Calculated properties

With r²SCAN+U, we obtain for Ag2MgMn2O6 (space group R-3) an in-plane (ab) hole effective mass of 2.1 m_0 and an effective hole mass along the crystallographic c axis of 2.7 m_0.

With DD-RSH-CAM, we obtain for a N_O center in rhombohedral Ba2BiSbO6 a (+3/+2) defect level above the top of the valence band of 0.15 eV, a (+3/+2) defect level below the bottom of the conduction band of 3.39 eV, a (0/−1) defect level above the top of the valence band of 1.02 eV and a (0/−1) defect level below the bottom of the conduction band of 2.52 eV.

With r²SCAN and HSE06, we obtain for SrAg(SeO3)2 (space group C2/c) a static dielectric constant κ of 7.5.

Calculations on electron carriers in Ca3Ga5 (space group Cmcm) with r²SCAN + spin-orbit coupling (remark: The undoped crystal's own electrons and holes change the coefficient by 10 μV/K or more up to 10²¹ per cm³ at 300 K, up to 10²¹ at 600 K and up to 10²¹ at 900 K, and the second set's often at heavier doping and lower temperature too. Those values, of which some even have their sign reversed, hang on the overlap, and on giving electrons and holes the same relaxation time. r2SCAN can close a real gap. HSE06 gives these bands no gap) yield a Seebeck coefficient (1e+18 cm⁻³ doping, 300 K) of 5 μV K⁻¹ and a Seebeck coefficient (1e+19 cm⁻³ doping, 300 K) of 5 μV K⁻¹.

With HSE, we obtain for a random alloy of Hg0.743Mg0.257Te (space group F-43m) a calculated SOC-corrected band gap of 0.46 eV and a calculated Eg bowing factor of 0.40 eV.

With QSGW, we obtain for LaSH (space group P-6m2) a calculated min. direct gap of 3.954 eV.

With r²SCAN, we obtain for Sr3InAlO6 (space group R-3c) an In quadrupolar coupling constant CQ (absolute value) of 219 MHz, a highest-frequency In NQR line of 36.5 MHz, a zz component of the Al electric-field-gradient tensor in its principal axis system of -0.34 ×10²¹ V/m², a quadrupole asymmetry parameter for aluminum of 0.00, an Al quadrupolar coupling constant CQ (absolute value) of 1.20 MHz and a highest-frequency Al NQR line of 0.360 MHz.

With r²SCAN+rVV10, we obtain for glassy In0.54Ga0.37Hf0.09O1.54 (remark: a learned potential made the glass) a ρ of 6.61 g cm⁻³.